Simulation summary

- Ga3S4 in P2/c: r²SCAN+rVV10 unit cell volume (Z = 4) 624.4 Å³, volume per atom 22.30 Å³
- alpha-sodium ferrite in R-3m: HSE06 unit cell volume (hexagonal axes, 12 atoms) 127.1 Å³, volume per atom 10.59 Å³
- Pd1 Se4 Y5 in C2/m: r2SCAN unit cell volume (Z = 2) 484.6 Å³
- Sn2Cd3S2Se3 in R3m: r2SCAN unit cell volume (hexagonal axes, 30 atoms) 707.8 Å³
- Mo1 O5 Sn1 in Amm2: r²SCAN+D3(BJ) unit cell volume 193.5 Å³, number of formula units Z 2
- Cs1 Cu2 S4 V1 in Pma2: r²SCAN+rVV10 unit cell volume 415.7 Å³, number of atoms in the cell 16
- B20 chromium monosilicide: r²SCANh unit cell volume 99.84 Å³, number of formula units Z 4, volume per atom 12.48 Å³
- As1 Ir1 Sr1 in P2_13: PBE unit cell volume (12 atoms) 285.7 Å³
- Ge6 W1 Zr2 in C222: PET-OMat-S (machine-learned potential) unit cell volume 311.5 Å³, number of formula units Z 2, volume per atom 17.30 Å³
- Ca4 In2 Pd1 Pt3 in P1: HSE06 unit cell volume 229.6 Å³, number of atoms in the cell 10, volume per atom 22.96 Å³
- As3 Ga1 In3 Sb1 in P4/mmm: PET-OMAD-S (machine-learned potential) unit cell volume (8 atoms) 185.0 Å³
- CaLaRh2 in Fm-3m: HSE06 unit cell volume 339.9 Å³, number of atoms in the cell 16
- Hf1 N2 Nb1 Zr1 in R3m: PBEsol unit cell volume (hexagonal axes) 198.5 Å³, number of formula units Z 3
- Li7Si2 in P-3m1: r2SCAN unit cell volume 133.2 Å³, number of formula units Z 1
- ordered CdSe0.5S0.5 in P-4m2: HSE06 unit cell volume 108.8 Å³, number of atoms in the cell 4
- Al1 La1 O5 Sr2 in P2_1/c: r2SCAN unit cell volume (36 atoms) 546.5 Å³